Within DFT (r2SCAN), tetragonal Ta7Mo5 in P4/mmm is found to have a volume of the conventional unit cell of 202.2 Å³, a number of atoms in the cell of 12 and a volume per atom of 16.85 Å³.